{"formula": "KVOF3", "sg": "No. 62", "case": "at T = 300 K", "xc": "r²SCAN+U", "cubic forces at classical thermal displacements percent of harmonic": 19, "four phonon percent of heat carrying phonons scattering": 17, "tunnelling percent of conductivity": 32}
{"formula": "FrAuSiS3", "sg": "C2/m", "case": "at 300 K", "xc": "r²SCAN+rVV10", "cubic forces at classical thermal displacements percent of harmonic": 19, "four phonon percent of heat carrying phonons scattering": 16, "tunnelling percent of conductivity": 9}
{"formula": "BaMnP2O7", "sg": "No. 14", "case": "at T = 300 K", "xc": "r²SCAN+U", "cubic forces at classical thermal displacements percent of harmonic": 13, "four phonon percent of heat carrying phonons scattering": 20, "tunnelling percent of conductivity": 26}
{"formula": "BiCrO3", "sg": "Pnma", "case": "at 300 K", "xc": "r²SCAN+U", "cubic forces at classical thermal displacements percent of harmonic": 14, "four phonon percent of heat carrying phonons scattering": 37, "tunnelling percent of conductivity": 31}
{"formula": "indium oxide bromide", "sg": "No. 59", "case": "at T = 600 K", "xc": "r²SCAN+rVV10", "cubic forces at classical thermal displacements percent of harmonic": 24, "four phonon percent of heat carrying phonons scattering": 29, "tunnelling percent of conductivity": 6}
{"formula": "Tl2SnO3", "sg": "No. 62", "case": "at T = 300 K", "xc": "r²SCAN", "cubic forces at classical thermal displacements percent of harmonic": 17, "four phonon percent of heat carrying phonons scattering": 15, "tunnelling percent of conductivity": 15}
{"formula": "zinc-blende indium monoantimonide", "sg": "No. 216", "case": "at T = 600 K", "xc": "r²SCAN+rVV10", "cubic forces at classical thermal displacements percent of harmonic": 28, "four phonon percent of heat carrying phonons scattering": 38, "tunnelling percent of conductivity": 1}
{"formula": "ScGe", "sg": "Cmcm", "case": "at 600 K", "xc": "r²SCAN", "cubic forces at classical thermal displacements percent of harmonic": 20, "four phonon percent of heat carrying phonons scattering": 16, "tunnelling percent of conductivity": 2}
{"formula": "Ca7H12Cl2", "sg": "P-6", "case": "at 600 K", "xc": "r²SCAN", "cubic forces at classical thermal displacements percent of harmonic": 27, "four phonon percent of heat carrying phonons scattering": 15, "tunnelling percent of conductivity": 20}
{"formula": "ZnZrF6", "sg": "R-3", "case": "at 300 K", "xc": "r²SCAN", "cubic forces at classical thermal displacements percent of harmonic": 21, "four phonon percent of heat carrying phonons scattering": 19, "tunnelling percent of conductivity": 16}
{"formula": "cadmium iron oxide spinel ferrite", "case": "at T = 600 K", "xc": "r²SCAN+U", "cubic forces at classical thermal displacements percent of harmonic": 24, "four phonon percent of heat carrying phonons scattering": 10, "tunnelling percent of conductivity": 14}
{"formula": "BiGeTe3", "sg": "No. 162", "case": "at T = 300 K", "xc": "r²SCAN+rVV10", "cubic forces at classical thermal displacements percent of harmonic": 20, "four phonon percent of heat carrying phonons scattering": 8, "tunnelling percent of conductivity": 4}
{"formula": "MgGaVO4", "sg": "No. 91", "case": "at T = 600 K", "xc": "r²SCAN+U", "cubic forces at classical thermal displacements percent of harmonic": 22, "four phonon percent of heat carrying phonons scattering": 5, "tunnelling percent of conductivity": 7}
{"formula": "barium nickel tungstate", "sg": "No. 225", "case": "at T = 300 K", "xc": "r²SCAN+U", "cubic forces at classical thermal displacements percent of harmonic": 16, "four phonon percent of heat carrying phonons scattering": 6, "tunnelling percent of conductivity": 5}
{"formula": "CaVSi2O6", "sg": "No. 15", "case": "at T = 600 K", "xc": "r²SCAN+U", "cubic forces at classical thermal displacements percent of harmonic": 20, "four phonon percent of heat carrying phonons scattering": 17, "tunnelling percent of conductivity": 19}
{"formula": "Fe6O7F5", "sg": "C2", "case": "at 600 K", "xc": "r²SCAN+U", "cubic forces at classical thermal displacements percent of harmonic": 23, "four phonon percent of heat carrying phonons scattering": 16, "tunnelling percent of conductivity": 28}